Crystal & Symmetry & System & Method & Cubic anharmonic force as a percentage of the harmonic force at classical thermal displacements & Percent of heat-carrying phonon scattering due to four-phonon processes & Coherence contribution to lattice thermal conductivity in percent \\
\hline
MnP$_{4}$ (manganese phosphide) & Cc & at 300 K & r2SCAN meta-GGA & 12 & 2 & 0.00 \\